First-principles data

According to PET-OMat-S (machine-learned potential), MoAl (Cmmm, no. 65) has a unit cell volume (4 atoms) of 61.25 Å³.
At the PET-OMat-S (machine-learned potential) level, HfRuPtSi2 (I-4m2, no. 119) shows a unit cell volume (Z = 2) of 156.5 Å³.